compound & space group & case & functional & remark & result & experimental value \\
\hline
tetragonal MnCoAl$_2$ & P4/mmm, no. 123 & - & DFT-PBEsol & - & current-weighted MFP at 300 K 25 nm; transport spin polarization P (majority minus minority) 42 % & - \\
hexagonal ZnO & P6$_3$mc, no. 186 & - & DFT-PBEsol & doubtful & low-frequency dielectric constant 11 & ZnO (wurtzite, P63mc): static permittivity 9 \\
orthorhombic Sr$_2$Bi$_2$O$_7$ & Imma, no. 74 & nitrogen incorporated on the oxygen sublattice, Wyckoff position 4e at (0, 0.25, 0.85), chemical potentials fixed by the host's decomposition products & r²SCAN with HSE06 band edges & further charges may be stable & formation energy (E$_F$ = E$_g$/2) 2.91 eV & - \\
La5GeSe4 & I4/m & - & r²SCAN+rVV10 & - & electric field gradient V$_{zz}$ at Ge 2.78 ×10²¹ V/m²; germanium electric field gradient (EFG) asymmetry parameter 0.00; abs(C$_Q$) for Ge 13.2 MHz; highest-frequency Ge NQR line 2.20 MHz; electric field gradient V$_{zz}$ at Se 1.31 ×10²¹ V/m²; selenium electric field gradient (EFG) asymmetry parameter 0.52 & - \\
monoclinic MgBeSnPbAs$_4$ & C2, no. 5 & C2 atomic arrangement & SCAN0 & - & computed band gap E$_g$ 1.2 eV & - \\
monoclinic Cs$_3$GeSe$_3$ & C2/c, no. 15 & - & r²SCAN+rVV10 & - & nearest-neighbour Ge–Se distance 2.36 angstrom; nearest-neighbour Cs–Se distance 3.49 angstrom & - \\
hexagonal Ti$_2$AlN & P6$_3$/mmc, no. 194 & biaxially strained by +1% in the (0001) plane & optB86b-vdW & - & cell volume per atom 13 Å³/atom & - \\
tetragonal WPd$_2$ & I4/mmm, no. 139 & - & DFT-PBEsol & doubtful: the cell is unstable against strain in DFT & elastic constant C$_{11}$ 231.7 GPa; elastic constant C$_{12}$ 344.7 GPa; elastic constant C$_{13}$ 192.9 GPa; elastic constant C$_{33}$ 459.2 GPa; elastic constant C$_{44}$ 117.4 GPa & - \\
monoclinic GeSi$_{14}$C$_{15}$ & Cm, no. 8 & - & DFT-HSE06 & - & computed band gap E$_g$ 2.8 eV & - \\
tetragonal CsRb$_2$SiF$_7$ & P4/mbm, no. 127 & - & DFT-r2SCAN & - & electron–LO-phonon coupling constant α$_e$ 5.02; polaronic binding energy of a conduction electron 169 meV; electron polaron effective mass 1.9 m_0; average longitudinal optical (LO) phonon energy 31 meV & - \\
Sc4Se2S & Cmmm & - & DFT-r2SCAN & - & stiffness coefficient c$_{11}$ 120 GPa; stiffness coefficient c$_{12}$ 37.7 GPa; stiffness coefficient c$_{13}$ 67.6 GPa; stiffness coefficient c$_{22}$ 175 GPa; stiffness coefficient c$_{23}$ 27.8 GPa; stiffness coefficient c$_{33}$ 138 GPa & - \\
Ba2Si & Pnma & interstitial Si & r²SCAN with HSE06 band edges & further charges may be stable & trap level E$_t$ − E$_v$ (+2/+1) 0.14 eV; trap depth E$_c$ − E$_t$ (+2/+1) 0.17 eV & - \\
hexagonal ZnCN$_2$ & P6$_3$/mmc, no. 194 & - & DFT-r2SCAN & doubtful & hole effective mass (harmonic mean over directions) 1.029 m_0 & - \\
VNi & P21/m & -1.6% uniaxial strain along [010] & DFT-HSE06 & without LO-TO splitting & highest Γ-point phonon frequency 320 cm-1 & - \\
SbI5Cl6 & P-1 & - & DFT-HSE06 & - & computed E$_g$ (direct) 1.96 eV; computed energy gap including spin-orbit interaction 1.75 eV; computed lowest direct bandgap including spin-orbit interaction 1.76 eV & - \\
rutile VO$_2$ & - & external pressure of 4.5 GPa & DFT-HSE06 & - & largest on-site spin moment 0.886 μB & - \\
orthorhombic MnIr$_6$In$_5$ & Cmmm, no. 65 & - & DFT-r2SCAN & - & electric field gradient V$_{zz}$ at Mn 0.13 ×10²¹ V/m²; abs(C$_Q$) for Mn 1.01 MHz; highest-frequency Mn NQR line 0.276 MHz & - \\
monoclinic CoInCrS$_3$ & P2$_1$/m, no. 11 & - & DFT-r2SCAN & - & electric field gradient V$_{zz}$ at Co 5.34 ×10²¹ V/m²; cobalt electric field gradient (EFG) asymmetry parameter 0.49; abs(C$_Q$) for Co 54.3 MHz; highest-frequency Co NQR line 11.3 MHz; electric field gradient V$_{zz}$ at In 3.90 ×10²¹ V/m²; indium electric field gradient (EFG) asymmetry parameter 0.87 & - \\
matlockite-type BaIF & P4/nmm, no. 129 & - & r²SCAN shifted to the HSE06 gap + spin-orbit coupling & - & E$_{onset}$ (direct absorption, α = 1/μm) 5.40 eV; computed excess of the optical onset over the energy gap 0.75 eV; E$_{onset}$ (direct absorption, α = 10/μm) 5.98 eV; 589 nm absorption coefficient due to k-conserving transitions 0.00 per μm; η$_{max}$ of an ideal 0.5 μm thick solar cell (direct transitions only) 0.0 % & - \\
orthorhombic Sc$_3$Mg$_2$Ni$_2$ & Cmmm, no. 65 & - & DFT-r2SCAN & - & ⟨V$_{Bader}$⟩(Sc) 15.2 Å³; ⟨V$_{Bader}$⟩(Mg) 22.6 Å³; ⟨V$_{Bader}$⟩(Ni) 22.6 Å³ & - \\
tetragonal Pd$_4$Pt$_5$Cu & P4/mmm, no. 123 & - & DFT-r2SCAN & - & total spin moment (SOC included) 0.00 μB per formula unit & - \\
monoclinic PmCuMgSe$_3$ & P2$_1$/m, no. 11 & - & DFT-r2SCAN & - & conduction-band effective mass 0.45 m_0 & - \\
orthorhombic MnFeSbO$_6$ & Pmn2$_1$, no. 31 & - & r²SCAN+U & - & modulus of rigidity (G) 106 GPa; Young's modulus E 270 GPa & - \\
tetragonal TiNbMoGe & P4mm, no. 99 & - & PET-OMat-S (machine-learned potential) & - & modulus of rigidity (Hill average) 63.47 GPa; E$_{VRH}$ 168.5 GPa; elastic constant C$_{11}$ 242.6 GPa; elastic constant C$_{12}$ 123.3 GPa; elastic constant C$_{13}$ 114.7 GPa; elastic constant C$_{33}$ 279.2 GPa & - \\